Computed values

BLYP run on Co2Pt3Ni2 (I4mm) finished: computed bandgap = 0.00 eV
SOGGA run on ordered Mg0.25Hg0.75Se0.25Te0.75 (No. 160), ε_biax = -0.8% in the (0001) plane finished: computed bandgap = 0.00 eV
rSCAN run on As2 Cd1 S4 (No. 166) finished: computed bandgap = 0.97 eV
DFT (r2SCAN) run on TiFeIn5 (P4/mmm) finished: computed bandgap = 0.00 eV
hybrid DFT (HSE06) run on GaSbO3 (Pcca) finished: computed bandgap = 2.69 eV
hybrid DFT (HSE06) run on CeNpO2Te (I4mm) finished: computed bandgap = 2.29 eV
QSGW run on BaIn2P2 (P21/m) finished: computed bandgap = 1.23 eV
DFT (r2SCAN) run on ZnNbF6 (Fm-3m) finished: computed bandgap = 0.00 eV
DFT (r2SCAN) run on Ba(NO2)2·H2O (P65) finished: computed bandgap = 2.85 eV
DFT (r2SCAN) run on In5 Mg7 (No. 12) finished: computed bandgap = 0.00 eV
GW (G0W0 from r2SCAN) run on C10H2F4O2S (No. 2), at a pressure of 1 GPa finished: computed bandgap = 5.45 eV
DFT (r2SCAN) run on Zn2Ni3SbO8 (R-3m) finished: computed bandgap = 0.00 eV